tetragonal lanthanum vanadate was studied in HSE06+BSE (remark: doubtful), where its binding energy Eb of the lowest-energy direct exciton equals 1.071 eV, its optical gap (lowest bright exciton) equals 3.955 eV and its 589 nm refractive index with excitonic contributions included equals 2.113.

rhombohedral sulfur (+2.25% biaxial strain parallel to (0001)) was studied in HSE06+BSE, where its binding energy Eb of the lowest-energy direct exciton equals 1.190 eV and its optical gap (lowest bright exciton) equals 2.960 eV.

Within HSE06+BSE, CsHS (P21/m) (on the lattice of CsHSe) is found to have a binding energy Eb of the lowest-energy direct exciton of 1.255 eV, an optical gap (lowest bright exciton) of 2.740 eV and a 589 nm refractive index with excitonic contributions included of 1.895.

Within HSE06+BSE, Cs2P2SO5 (Imm2) (under biaxial strain of +2% in the (001) plane, other dimensions fixed) is found to have a binding energy Eb of the lowest-energy direct exciton of 2.510 eV and a 589 nm refractive index with excitonic contributions included of 1.671.

Within HSE06+BSE, cesium metaphosphate (Immm) is found to have a binding energy Eb of the lowest-energy direct exciton of 2.121 eV and a 589 nm refractive index with excitonic contributions included of 1.548.

InTlK4Cl6 (C2/m) was studied in HSE06+BSE, where its binding energy Eb of the lowest-energy direct exciton equals 1.025 eV, its optical gap (lowest bright exciton) equals 3.302 eV and its 589 nm refractive index with excitonic contributions included equals 2.047.

wolframite-type gallium tantalate (P2/c) (under uniaxial strain of -1% in the [100] direction) was studied in HSE06+BSE, where its binding energy Eb of the lowest-energy direct exciton equals 0.508 eV and its 589 nm refractive index with excitonic contributions included equals 2.266.

palmierite (PbK2S2O8) was studied in HSE06+BSE, where its binding energy Eb of the lowest-energy direct exciton equals 1.246 eV, its optical gap (lowest bright exciton) equals 4.916 eV and its 589 nm refractive index with excitonic contributions included equals 1.814. Measurements on it find a refractive index of 1.712 (palmierite, at 589 nm).

magnesium sulfate (Cmcm) (pressurized to 7.5 GPa) was studied in HSE06+BSE, where its binding energy Eb of the lowest-energy direct exciton equals 1.233 eV and its 589 nm refractive index with excitonic contributions included equals 1.677. As measured, MgSO4 (orthorhombic, Cmcm) at ambient pressure has a refractive index of 1.56 (at 589 nm, single value).

hexagonal gadolinium oxide (P-3m1) (+1.5% biaxial strain parallel to (10-10)) was studied in HSE06+BSE (remark: doubtful), where its binding energy Eb of the lowest-energy direct exciton equals 0.764 eV.

aluminum niobate (F-43m) was studied in G0W0+BSE, where its binding energy Eb of the lowest-energy direct exciton equals 2.928 eV, its optical gap (lowest bright exciton) equals 5.261 eV and its 589 nm refractive index with excitonic contributions included equals 1.548.

Within HSE06+BSE, scheelite-type zirconium germanate is found to have a binding energy Eb of the lowest-energy direct exciton of 0.493 eV, an optical gap (lowest bright exciton) of 5.451 eV and a 589 nm refractive index with excitonic contributions included of 2.189.

α-carbon tetrafluoride (C2/c) (pressurized to 8 GPa) was studied in HSE06+BSE, where its binding energy Eb of the lowest-energy direct exciton equals 3.410 eV, its optical gap (lowest bright exciton) equals 10.43 eV and its 589 nm refractive index with excitonic contributions included equals 1.429.

Ga3Sr3Si2SbO14 (P321) was studied in G0W0+BSE, where its binding energy Eb of the lowest-energy direct exciton equals 1.015 eV, its optical gap (lowest bright exciton) equals 5.294 eV, its energy at which optical absorption first reaches 10 per micrometre equals 5.272 eV, its reflectance (589 nm) equals 7.587 % and its refractive index at 589 nm equals 1.760.

Within HSE06+BSE, gamma-triphosphorus pentanitride (pressurized to 8 GPa) is found to have a binding energy Eb of the lowest-energy direct exciton of 0.490 eV and a 589 nm refractive index with excitonic contributions included of 2.309.

FrAgSnCl2F4 (C2) (+0.8% biaxial strain in the (001) plane) was studied in HSE06+BSE, where its binding energy Eb of the lowest-energy direct exciton equals 2.087 eV.

scheelite-type HfSiO4 (I41/a) was studied in HSE06+BSE, where its binding energy Eb of the lowest-energy direct exciton equals 1.015 eV, its optical gap (lowest bright exciton) equals 5.758 eV and its 589 nm refractive index with excitonic contributions included equals 1.974.

C5N4 (R3c) (pressurized to 2 GPa) was studied in HSE06+BSE, where its binding energy Eb of the lowest-energy direct exciton equals 2.188 eV, its optical gap (lowest bright exciton) equals 5.850 eV and its 589 nm refractive index with excitonic contributions included equals 1.730.

Within HSE06+BSE, wurtzite BeS (P63mc) is found to have a binding energy Eb of the lowest-energy direct exciton of 0.506 eV and a 589 nm refractive index with excitonic contributions included of 2.429.

Within HSE06+BSE, double perovskite strontium aluminum niobate (under biaxial strain of +3% in the (001) plane, other dimensions fixed) is found to have a binding energy Eb of the lowest-energy direct exciton of 0.721 eV and a 589 nm refractive index with excitonic contributions included of 2.189.

Within G0W0+BSE, CaSnF6 (P312) (at 8 GPa) is found to have a binding energy Eb of the lowest-energy direct exciton of 2.309 eV, an optical gap (lowest bright exciton) of 7.792 eV and a 589 nm refractive index with excitonic contributions included of 1.501.

Within HSE06+BSE, InBrCl2 (P1) is found to have a binding energy Eb of the lowest-energy direct exciton of 1.260 eV, an optical gap (lowest bright exciton) of 3.526 eV and a 589 nm refractive index with excitonic contributions included of 2.018.

Within HSE06+BSE, silica (P-3m1) is found to have a binding energy Eb of the lowest-energy direct exciton of 0.803 eV, an optical gap (lowest bright exciton) of 7.838 eV, an energy at which optical absorption first reaches 10 per micrometre of 7.717 eV, a reflectance (589 nm) of 7.206 %, a refractive index at 589 nm of 1.734 and a refractive index at 193 nm of 1.929. Measurements on SiO2 (quartz, P3121) find a refractive index of 1.553 (at 589.3 nm, 293 K). Measurements on SiO2 (α-quartz, P3121) find an exciton binding energy of 0.6 eV (single crystal, approximate, absorption edge minus first exciton peak).

Within HSE06+BSE, CIN (P4/nmm) (lattice fixed to that of CBrN) is found to have a binding energy Eb of the lowest-energy direct exciton of 1.629 eV, an optical gap (lowest bright exciton) of 4.155 eV and a 589 nm refractive index with excitonic contributions included of 2.050.

Within HSE06+BSE, SiCl3 (R-3) (under biaxial strain of -2.4% in the (0001) plane, other dimensions fixed) is found to have a binding energy Eb of the lowest-energy direct exciton of 1.943 eV, an optical gap (lowest bright exciton) of 4.597 eV and a 589 nm refractive index with excitonic contributions included of 1.761.

AlZnBO4 (I-4) (under biaxial strain of +1.6% in the (001) plane, other dimensions fixed) was studied in HSE06+BSE, where its binding energy Eb of the lowest-energy direct exciton equals 0.581 eV, its optical gap (lowest bright exciton) equals 5.566 eV and its 589 nm refractive index with excitonic contributions included equals 1.785.

Within HSE06+BSE, ordered SrBiO2Br0.5Cl0.5 (Pm) is found to have a binding energy Eb of the lowest-energy direct exciton of 0.912 eV, an optical gap (lowest bright exciton) of 4.127 eV and a 589 nm refractive index with excitonic contributions included of 2.172.

Within HSE06+BSE, AlLuB2O6 (R-3) (under biaxial strain of +2.4% in the (0001) plane, other dimensions fixed) (remark: doubtful) is found to have a binding energy Eb of the lowest-energy direct exciton of 2.162 eV, an optical gap (lowest bright exciton) of 5.599 eV, an energy at which optical absorption first reaches 10 per micrometre of 6.150 eV, a reflectance (589 nm) of 9.286 % and a refractive index at 589 nm of 1.877.